When cesium tetrachloroplatinate(II) (P4/mmm) is calculated with r2SCAN+rVV10, the average self-force constant of Cs is 32 N/m, the average self-force constant of Pt is 259 N/m and the average self-force constant of Cl is 87 N/m. We ran r2SCAN with HSE06 band edges on the Sc₃FeC₄–diamond(001) interface (remark: this method failed its lab check) and found that its n-type SBH is 3.98 eV and its p-type SBH is 1.32 eV. When Tl₂SnAs₂S₆ (P3̄) (T/K = 300) is calculated with r2SCAN+rVV10, the lattice thermal conductivity along the a axis is 0.83 W/m-K, the κL along b is 0.83 W/m-K and the κL,c is 0.36 W/m-K. When cubic zinc(II) selenide is calculated with r²SCAN, the incompressibility is 65 GPa. When it is measured, the bulk modulus is 62.4 GPa (zincblende).